According to DFT-PBEsol, AgNaRb₂S₄Ti [C222, No. 21] has a lowest optical phonon at the zone centre (negative if imaginary) of 13.04 cm⁻¹, a mean electronic relative permittivity of 4.174 and a long-wavelength refractive index (mean over directions) of 2.043.
At the PET-OMat-S (machine-learned potential) level, FeHf₃Rh₂ [P4/mmm, No. 123] shows a lowest optical phonon at the zone centre (negative if imaginary) of 54.64 cm⁻¹.
At the DFT-HSE06 level, HfMgZn₂ [Fm-3m, No. 225] shows a lowest optical phonon at the zone centre (negative if imaginary) of 144.1 cm⁻¹.
At the MACE-MPA-0 (machine-learned potential) level, CaF2-type NiSi₂ (biaxial ε∥ = +1%, (001) plane) shows a lowest optical phonon at the zone centre (negative if imaginary) of 255.3 cm⁻¹.
According to r2SCAN+D3(BJ), bismuthinite (Bi2S3) [Pnma] (-2.4% uniaxial strain along [001]) has a lowest optical phonon at the zone centre (negative if imaginary) of 17.54 cm⁻¹.
According to DFT-r2SCAN, Hg₃S₂Se [P31m, No. 157] has a lowest optical phonon at the zone centre (negative if imaginary) of 20.26 cm⁻¹.
At the PET-OMat-S (machine-learned potential) level, CuInTi₂ [P4/mmm, No. 123] shows a lowest optical phonon at the zone centre (negative if imaginary) of 103.1 cm⁻¹.
At the DFT-r2SCAN level, chalcopyrite BCuS₂ shows a lowest optical phonon at the zone centre (negative if imaginary) of 103.8 cm⁻¹, a mean electronic relative permittivity of 7.784 and a long-wavelength refractive index (mean over directions) of 2.790.
According to PET-OMat-S (machine-learned potential), Cu₄PSi [R-3m, No. 166] has a lowest optical phonon at the zone centre (negative if imaginary) of 78.06 cm⁻¹.
At the DFT-PBEsol level, AsCoS [Pmn2₁, No. 31] shows a lowest optical phonon at the zone centre (negative if imaginary) of 156.3 cm⁻¹.
At the DFT-HSE06 level, ZnCd4S2Se3 [R3m] shows a lowest optical phonon at the zone centre (negative if imaginary) of 27.27 cm⁻¹.
At the PET-OMat-S (machine-learned potential) level, K₅PS [P4/mmm, No. 123] shows a lowest optical phonon at the zone centre (negative if imaginary) of 43.74 cm⁻¹.
At the DFT-r2SCAN level, MgCa3O4 [P-43m] shows a lowest optical phonon at the zone centre (negative if imaginary) of 163.8 cm⁻¹.
At the DFT-r2SCAN level, GeSi₄Sn [P3m1, No. 156] shows a lowest optical phonon at the zone centre (negative if imaginary) of 42.41 cm⁻¹.
According to HSE06+D3(BJ), S₅SeSn₃ [P31m, No. 157] (biaxial ε∥ = -1.5%, (0001) plane) has a lowest optical phonon at the zone centre (negative if imaginary) of 67.47 cm⁻¹.
At the DFT-r2SCAN level, PdTi [P4/nmm, No. 129] shows a lowest optical phonon at the zone centre (negative if imaginary) of 122.7 cm⁻¹.
According to EAM (force field), NiPt [R-3m, No. 166] ((10-10) biaxial strain, ε∥ = +2.25%, ε⊥ = 0) has a lowest optical phonon at the zone centre (negative if imaginary) of 99.42 cm⁻¹.
At the DFT-PBEsol level, Mn2RhGe [P4/mmm] shows a lowest optical phonon at the zone centre (negative if imaginary) of 159.1 cm⁻¹.
At the r2SCAN+D3(BJ) level, Bi₂O₆SrTi [R3, No. 146] (under an applied pressure of 4 GPa) shows a lowest optical phonon at the zone centre (negative if imaginary) of 96.17 cm⁻¹, a mean electronic relative permittivity of 5.845, a long-wavelength refractive index (mean over directions) of 2.418 and a birefringence (extraordinary less ordinary index) of -0.165.
According to DFT-PBEsol, AlMg₂Pd₂ [Immm, No. 71] (uniaxial strain ∥ [001]: +1%) has a lowest optical phonon at the zone centre (negative if imaginary) of 84.96 cm⁻¹.
According to DFT-r2SCAN, CsCu3Se2 [P-3m1] has a lowest optical phonon at the zone centre (negative if imaginary) of 48.37 cm⁻¹, a mean lattice thermal conductivity at 300 K of 1.054 W/(m K), a lattice thermal conductivity across the c axis at 300 K of 1.105 W/(m K), a lattice thermal conductivity along the c axis at 300 K of 0.954 W/(m K) and a mean lattice thermal conductivity at 300 K with a single isotope of each element of 1.056 W/(m K).
At the PET-OMat-S (machine-learned potential) level, Ba₃Y [Cmmm, No. 65] shows a lowest optical phonon at the zone centre (negative if imaginary) of 20.96 cm⁻¹.
According to rVV10, Y2H2ClI3 [P3m1] has a lowest optical phonon at the zone centre (negative if imaginary) of 18.53 cm⁻¹.
At the DFT-PBEsol level, Al₂SSi [I-42d, No. 122] shows a lowest optical phonon at the zone centre (negative if imaginary) of 108.9 cm⁻¹, a mean lattice thermal conductivity at 300 K of 20.71 W/(m K), a lattice thermal conductivity across the c axis at 300 K of 21.35 W/(m K), a lattice thermal conductivity along the c axis at 300 K of 19.43 W/(m K) and a mean lattice thermal conductivity at 300 K with a single isotope of each element of 20.84 W/(m K).